First-principles data

AgBi2CuO2Se2 [P-4m2, tetragonal]
functional: HSE06 hybrid DFT
theoretical Eg^dir: 1.35 eV
theoretical Eg (with SOC): 0.83 eV
theoretical lowest direct bandgap including spin-orbit interaction: 0.93 eV